Bi14Mo5O36 in C2, Sn-for-Bi substitution, site 4c at 0.24 0.0 0.81; r2SCAN with HSE06 band edges; zero-phonon line energy E_ZPL for capture of an electron by the defect with charge 0: 2.00 eV; structural relaxation energy after a defect of charge 0 captures an electron: 1.11 eV; mean phonon energy E_ph for capture of an electron by the 0 charge state: 47 meV; classical nonradiative multiphonon (NMP) barrier for electron capture in charge state 0: 0.18 eV; emission peak energy for radiative electron capture in charge state 0: 0.89 eV; emission linewidth at 300 K for electron capture by the 0 charge state: 0.63 eV
SrV2O6 in C2/m, Cl on O's site, site 4i at 0.32 0 0.85; r2SCAN with HSE06 band edges (remark: further charges may be stable; The perfect crystal gains by a distortion that a defect or a carrier set off in another calculation, so it is probably unstable at 0 K, and these numbers are for the undistorted form); no-phonon line energy for hole trapping by the defect in charge state 0: 2.52 eV; lattice reorganization energy λ (h⁺ capture, initial q = 0): 0.62 eV; average phonon energy ⟨ħω⟩ for hole trapping at a defect of charge 0: 86 meV; HR factor S, lower limit (h⁺ capture, charge state 0): 7.3; emission peak energy for radiative hole capture in charge state 0: 1.90 eV
2H-SnS2 in P-3m1, Al on Sn's site; r2SCAN+rVV10 with HSE06 band edges; zero-phonon line energy E_ZPL for capture of an electron by the defect with charge 0: 1.61 eV; structural relaxation energy after a defect of charge 0 captures an electron: 0.64 eV; mean phonon energy E_ph for capture of an electron by the 0 charge state: 31 meV; lower bound on the electron–phonon coupling strength (Huang–Rhys S) for electron capture at defect charge 0: 20.9; classical nonradiative multiphonon (NMP) barrier for electron capture in charge state 0: 0.37 eV; emission peak energy for radiative electron capture in charge state 0: 0.98 eV
ordered Mg0.5Zn0.5Se in P-4m2, Zn on the Se site; hybrid DFT (HSE06) (remark: further charges may be stable); no-phonon line energy for hole trapping by the defect in charge state +1: 1.65 eV; lattice reorganization energy λ (h⁺ capture, initial q = +1): 0.75 eV; emission peak energy for radiative hole capture in charge state +1: 0.90 eV; luminescence band width at 300 K for capture of a hole by the defect with charge +1: 0.48 eV
ordered SrSe0.75S0.25 in R-3m, N-for-S substitution; r2SCAN+rVV10 with HSE06 band edges; zero-phonon line energy E_ZPL for capture of an electron by the defect with charge 0: 1.64 eV; structural relaxation energy after a defect of charge 0 captures an electron: 0.63 eV; mean phonon energy E_ph for capture of an electron by the 0 charge state: 19 meV; lower bound on the electron–phonon coupling strength (Huang–Rhys S) for electron capture at defect charge 0: 33.5; classical nonradiative multiphonon (NMP) barrier for electron capture in charge state 0: 0.41 eV; emission peak energy for radiative electron capture in charge state 0: 1.01 eV
ilmenite LN, N-for-O substitution; r2SCAN with HSE06 band edges (remark: further charges may be stable); zero-phonon line energy E_ZPL for capture of an electron by the defect with charge 0: 3.35 eV; structural relaxation energy after a defect of charge 0 captures an electron: 1.30 eV; mean phonon energy E_ph for capture of an electron by the 0 charge state: 67 meV; lower bound on the electron–phonon coupling strength (Huang–Rhys S) for electron capture at defect charge 0: 19.3; emission peak energy for radiative electron capture in charge state 0: 2.06 eV
Ca4O19P6 in P-1, N-for-O substitution, site 2i at 0.39 0.73 0.72; r2SCAN with HSE06 band edges; zero-phonon line energy E_ZPL for capture of an electron by the defect with charge 0: 5.53 eV; structural relaxation energy after a defect of charge 0 captures an electron: 1.51 eV; mean phonon energy E_ph for capture of an electron by the 0 charge state: 88 meV; lower bound on the electron–phonon coupling strength (Huang–Rhys S) for electron capture at defect charge 0: 17.1; classical nonradiative multiphonon (NMP) barrier for electron capture in charge state 0: 2.69 eV; emission peak energy for radiative electron capture in charge state 0: 4.02 eV
AlCuMg2Se4 in I-42m, Si-for-Al substitution; r2SCAN with HSE06 band edges (remark: further charges may be stable); no-phonon line energy for hole trapping by the defect in charge state -1: 2.19 eV; lattice reorganization energy λ (h⁺ capture, initial q = -1): 1.03 eV; emission peak energy for radiative hole capture in charge state -1: 1.16 eV; luminescence band width at 300 K for capture of a hole by the defect with charge -1: 0.55 eV
HfO2 (hafnium dioxide) in P42/nmc, Nb-for-Hf substitution; hybrid DFT (HSE06); no-phonon line energy for hole trapping by the defect in charge state 0: 3.84 eV; lattice reorganization energy λ (h⁺ capture, initial q = 0): 1.10 eV; average phonon energy ⟨ħω⟩ for hole trapping at a defect of charge 0: 67 meV; HR factor S, lower limit (h⁺ capture, charge state 0): 16.3; classical activation barrier to radiationless hole capture at a centre of charge 0: 1.71 eV; emission peak energy for radiative hole capture in charge state 0: 2.74 eV
Ba4F17La3 in P1, Ba on the La site, site 1a at 0.34 0.21 0.91; r2SCAN with HSE06 band edges (remark: further charges may be stable; Its formation energy is below zero at every Fermi level, so either the crystal takes up this defect in bulk, or a competing phase that would limit it isn't listed); zero-phonon line energy E_ZPL for capture of an electron by the defect with charge 0: 5.89 eV; structural relaxation energy after a defect of charge 0 captures an electron: 2.55 eV; mean phonon energy E_ph for capture of an electron by the 0 charge state: 49 meV; lower bound on the electron–phonon coupling strength (Huang–Rhys S) for electron capture at defect charge 0: 52.1; classical nonradiative multiphonon (NMP) barrier for electron capture in charge state 0: 1.10 eV; emission peak energy for radiative electron capture in charge state 0: 3.34 eV
BaIn2La2O7 in P42/mnm, O vacancy, site 8j at 0.31 0.31 0.29; r2SCAN with HSE06 band edges (remark: further charges may be stable); no-phonon line energy for hole trapping by the defect in charge state +1: 2.79 eV; lattice reorganization energy λ (h⁺ capture, initial q = +1): 0.82 eV; average phonon energy ⟨ħω⟩ for hole trapping at a defect of charge +1: 48 meV; HR factor S, lower limit (h⁺ capture, charge state +1): 17.1; classical activation barrier to radiationless hole capture at a centre of charge +1: 1.19 eV; emission peak energy for radiative hole capture in charge state +1: 1.97 eV
α-beryllia, Cl-for-O substitution; r2SCAN with HSE06 band edges; no-phonon line energy for hole trapping by the defect in charge state 0: 8.45 eV; lattice reorganization energy λ (h⁺ capture, initial q = 0): 2.58 eV; average phonon energy ⟨ħω⟩ for hole trapping at a defect of charge 0: 104 meV; HR factor S, lower limit (h⁺ capture, charge state 0): 24.9; classical activation barrier to radiationless hole capture at a centre of charge 0: 3.35 eV; emission peak energy for radiative hole capture in charge state 0: 5.87 eV
Sc2WO6 in P42/mnm, Mn on Sc's site; r2SCAN with HSE06 band edges (remark: further charges may be stable); zero-phonon line energy E_ZPL for capture of an electron by the defect with charge +1: 2.05 eV; structural relaxation energy after a defect of charge +1 captures an electron: 0.91 eV; mean phonon energy E_ph for capture of an electron by the +1 charge state: 68 meV; lower bound on the electron–phonon coupling strength (Huang–Rhys S) for electron capture at defect charge +1: 13.3; classical nonradiative multiphonon (NMP) barrier for electron capture in charge state +1: 0.36 eV; emission peak energy for radiative electron capture in charge state +1: 1.14 eV
Mg3N2 in Ia-3, Cu on Mg's site; r2SCAN with HSE06 band edges (remark: further charges may be stable); no-phonon line energy for hole trapping by the defect in charge state -1: 1.63 eV; lattice reorganization energy λ (h⁺ capture, initial q = -1): 0.50 eV; average phonon energy ⟨ħω⟩ for hole trapping at a defect of charge -1: 50 meV; HR factor S, lower limit (h⁺ capture, charge state -1): 10.1; classical activation barrier to radiationless hole capture at a centre of charge -1: 0.64 eV; emission peak energy for radiative hole capture in charge state -1: 1.13 eV
HfTiO4 in P-1, interstitial H; DD-RSH-CAM (remark: further charges may be stable); no-phonon line energy for hole trapping by the defect in charge state 0: 3.95 eV; lattice reorganization energy λ (h⁺ capture, initial q = 0): 1.01 eV; average phonon energy ⟨ħω⟩ for hole trapping at a defect of charge 0: 84 meV; HR factor S, lower limit (h⁺ capture, charge state 0): 12.1
SrGaTaO5 in C2/c, F on O's site, site 4e at 0 0.06 0.25; r2SCAN with HSE06 band edges (remark: further charges may be stable); no-phonon line energy for hole trapping by the defect in charge state 0: 4.73 eV; lattice reorganization energy λ (h⁺ capture, initial q = 0): 1.02 eV; average phonon energy ⟨ħω⟩ for hole trapping at a defect of charge 0: 82 meV; HR factor S, lower limit (h⁺ capture, charge state 0): 12.5; classical activation barrier to radiationless hole capture at a centre of charge 0: 3.36 eV; emission peak energy for radiative hole capture in charge state 0: 3.71 eV
hexagonal Li2O2 in P63/mmc, interstitial H; r2SCAN with HSE06 band edges; zero-phonon line energy E_ZPL for capture of an electron by the defect with charge 0: 3.20 eV; structural relaxation energy after a defect of charge 0 captures an electron: 1.88 eV; emission peak energy for radiative electron capture in charge state 0: 1.33 eV; emission linewidth at 300 K for electron capture by the 0 charge state: 0.85 eV
AuBaLaSe2Te in Cmcm, vanadium-for-La substitution; r2SCAN+rVV10 with HSE06 band edges (remark: further charges may be stable); zero-phonon line energy E_ZPL for capture of an electron by the defect with charge 0: 1.21 eV; structural relaxation energy after a defect of charge 0 captures an electron: 0.37 eV; mean phonon energy E_ph for capture of an electron by the 0 charge state: 16 meV; lower bound on the electron–phonon coupling strength (Huang–Rhys S) for electron capture at defect charge 0: 23.8; classical nonradiative multiphonon (NMP) barrier for electron capture in charge state 0: 0.47 eV; emission peak energy for radiative electron capture in charge state 0: 0.84 eV
As3Ga2In in Cc, As on the In site; r2SCAN+rVV10 with HSE06 band edges; no-phonon line energy for hole trapping by the defect in charge state 0: 0.66 eV; lattice reorganization energy λ (h⁺ capture, initial q = 0): 0.12 eV; average phonon energy ⟨ħω⟩ for hole trapping at a defect of charge 0: 22 meV; HR factor S, lower limit (h⁺ capture, charge state 0): 5.6; classical activation barrier to radiationless hole capture at a centre of charge 0: 0.58 eV; emission peak energy for radiative hole capture in charge state 0: 0.54 eV
BiMg2O2(PO4) in Pnma, Bi on Mg's site, site 4c at 0.41 0.25 0.8; r2SCAN with HSE06 band edges (remark: further charges may be stable); no-phonon line energy for hole trapping by the defect in charge state -1: 4.14 eV; lattice reorganization energy λ (h⁺ capture, initial q = -1): 1.08 eV; average phonon energy ⟨ħω⟩ for hole trapping at a defect of charge -1: 43 meV; HR factor S, lower limit (h⁺ capture, charge state -1): 24.8; classical activation barrier to radiationless hole capture at a centre of charge -1: 2.18 eV; emission peak energy for radiative hole capture in charge state -1: 3.06 eV
BiO8P2Y in I-4m2, O self-interstitial; r2SCAN with HSE06 band edges; zero-phonon line energy E_ZPL for capture of an electron by the defect with charge 0: 3.35 eV; structural relaxation energy after a defect of charge 0 captures an electron: 3.43 eV
perovskite lanthanum rhodium oxide, Cl-for-O substitution, site 8d at 0.2 0.55 0.7; r2SCAN with HSE06 band edges; no-phonon line energy for hole trapping by the defect in charge state 0: 1.64 eV; lattice reorganization energy λ (h⁺ capture, initial q = 0): 0.23 eV; average phonon energy ⟨ħω⟩ for hole trapping at a defect of charge 0: 45 meV; HR factor S, lower limit (h⁺ capture, charge state 0): 5.1; emission peak energy for radiative hole capture in charge state 0: 1.41 eV
B-tantalum(V) oxide, Mo-for-Ta substitution; r2SCAN with HSE06 band edges; no-phonon line energy for hole trapping by the defect in charge state 0: 3.04 eV; lattice reorganization energy λ (h⁺ capture, initial q = 0): 0.92 eV; average phonon energy ⟨ħω⟩ for hole trapping at a defect of charge 0: 83 meV; HR factor S, lower limit (h⁺ capture, charge state 0): 11.0; classical activation barrier to radiationless hole capture at a centre of charge 0: 1.23 eV; emission peak energy for radiative hole capture in charge state 0: 2.12 eV
Ruddlesden-Popper Ba2ZrO4 in I4/mmm, interstitial Zr; r2SCAN with HSE06 band edges (remark: further charges may be stable); no-phonon line energy for hole trapping by the defect in charge state +3: 3.92 eV; lattice reorganization energy λ (h⁺ capture, initial q = +3): 1.30 eV; average phonon energy ⟨ħω⟩ for hole trapping at a defect of charge +3: 53 meV; HR factor S, lower limit (h⁺ capture, charge state +3): 24.7; classical activation barrier to radiationless hole capture at a centre of charge +3: 1.32 eV; emission peak energy for radiative hole capture in charge state +3: 2.62 eV
Bi2MgO4 in C2/m, interstitial O; r2SCAN with HSE06 band edges; zero-phonon line energy E_ZPL for capture of an electron by the defect with charge -1: 1.82 eV; structural relaxation energy after a defect of charge -1 captures an electron: 0.87 eV; mean phonon energy E_ph for capture of an electron by the -1 charge state: 38 meV; lower bound on the electron–phonon coupling strength (Huang–Rhys S) for electron capture at defect charge -1: 23.1; classical nonradiative multiphonon (NMP) barrier for electron capture in charge state -1: 0.25 eV; emission peak energy for radiative electron capture in charge state -1: 0.94 eV
BaBPO5 in P3221, N on O's site, site 6c at 0.14 0.32 0.96; r2SCAN with HSE06 band edges; zero-phonon line energy E_ZPL for capture of an electron by the defect with charge 0: 5.17 eV; structural relaxation energy after a defect of charge 0 captures an electron: 1.29 eV; mean phonon energy E_ph for capture of an electron by the 0 charge state: 98 meV; lower bound on the electron–phonon coupling strength (Huang–Rhys S) for electron capture at defect charge 0: 13.2; classical nonradiative multiphonon (NMP) barrier for electron capture in charge state 0: 2.90 eV; emission peak energy for radiative electron capture in charge state 0: 3.88 eV
B2BiO6Sc in R-3, B vacancy; r2SCAN with HSE06 band edges (remark: further charges may be stable); zero-phonon line energy E_ZPL for capture of an electron by the defect with charge +1: 3.41 eV; structural relaxation energy after a defect of charge +1 captures an electron: 3.03 eV; mean phonon energy E_ph for capture of an electron by the +1 charge state: 32 meV; lower bound on the electron–phonon coupling strength (Huang–Rhys S) for electron capture at defect charge +1: 94.3; classical nonradiative multiphonon (NMP) barrier for electron capture in charge state +1: 0.01 eV
In2Ge2O7 in Fd-3m, N on O's site, site 8a at 0.12 0.12 0.12; r2SCAN with HSE06 band edges (remark: further charges may be stable); zero-phonon line energy E_ZPL for capture of an electron by the defect with charge 0: 2.22 eV; structural relaxation energy after a defect of charge 0 captures an electron: 1.04 eV; mean phonon energy E_ph for capture of an electron by the 0 charge state: 58 meV; lower bound on the electron–phonon coupling strength (Huang–Rhys S) for electron capture at defect charge 0: 18.0; classical nonradiative multiphonon (NMP) barrier for electron capture in charge state 0: 0.34 eV; emission peak energy for radiative electron capture in charge state 0: 1.18 eV
SiS2 in P21/c, Al on Si's site; r2SCAN+rVV10 with HSE06 band edges (remark: further charges may be stable); zero-phonon line energy E_ZPL for capture of an electron by the defect with charge 0: 2.92 eV; structural relaxation energy after a defect of charge 0 captures an electron: 0.40 eV; mean phonon energy E_ph for capture of an electron by the 0 charge state: 53 meV; lower bound on the electron–phonon coupling strength (Huang–Rhys S) for electron capture at defect charge 0: 7.7; classical nonradiative multiphonon (NMP) barrier for electron capture in charge state 0: 3.92 eV; emission peak energy for radiative electron capture in charge state 0: 2.52 eV
chalcopyrite ZGP, Ge self-interstitial; r2SCAN with HSE06 band edges; no-phonon line energy for hole trapping by the defect in charge state +1: 1.08 eV; lattice reorganization energy λ (h⁺ capture, initial q = +1): 0.16 eV; average phonon energy ⟨ħω⟩ for hole trapping at a defect of charge +1: 27 meV; HR factor S, lower limit (h⁺ capture, charge state +1): 6.0; classical activation barrier to radiationless hole capture at a centre of charge +1: 1.28 eV; emission peak energy for radiative hole capture in charge state +1: 0.92 eV
marcasite-type iron diphosphide in Pnnm, N-for-P substitution; r2SCAN with HSE06 band edges; zero-phonon line energy E_ZPL for capture of an electron by the defect with charge +1: 0.87 eV; structural relaxation energy after a defect of charge +1 captures an electron: 0.22 eV; mean phonon energy E_ph for capture of an electron by the +1 charge state: 47 meV; lower bound on the electron–phonon coupling strength (Huang–Rhys S) for electron capture at defect charge +1: 4.8; classical nonradiative multiphonon (NMP) barrier for electron capture in charge state +1: 0.47 eV; emission peak energy for radiative electron capture in charge state +1: 0.65 eV
ordered Mg0.5Zn0.5Te in I-42d, Mg vacancy; r2SCAN+rVV10 with HSE06 band edges (remark: further charges may be stable); zero-phonon line energy E_ZPL for capture of an electron by the defect with charge -1: 1.66 eV; structural relaxation energy after a defect of charge -1 captures an electron: 0.39 eV; mean phonon energy E_ph for capture of an electron by the -1 charge state: 17 meV; lower bound on the electron–phonon coupling strength (Huang–Rhys S) for electron capture at defect charge -1: 22.5; classical nonradiative multiphonon (NMP) barrier for electron capture in charge state -1: 1.05 eV; emission peak energy for radiative electron capture in charge state -1: 1.27 eV